Compound & Space group & Case & Theory & Result \\
\hline
MnPtRh$_{2}$ & #123 & - & r2SCAN meta-GGA & reflectance (450 nm) 63 %; reflectance (550 nm) 68 %; reflectance (633 nm) 71 %; reflectance (650 nm) 72 % \\
MnRu2 & Cm & - & r2SCAN meta-GGA & states at the Fermi level per eV per atom of its element (Mn 3d) 0.48; states at the Fermi level per eV per atom of its element (Ru 4d) 0.73 \\
GeN$_{2}$Zn & #166 & (10$\bar{1}$0) biaxial strain, ε$_{∥}$ = +2%, ε$_{⊥}$ = 0 & r2SCAN meta-GGA & mean distance to the nearest neighbour 2.085 Å; shortest distance from Ge to its first shell of neighbours 2.029 Å; longest distance from Ge to its first shell of neighbours 2.062 Å \\
CaGaGe$_{2}$Pd & #107 & - & r2SCAN meta-GGA & interband ε2 (3 eV) 13; interband ε2 (5 eV) 6.8 \\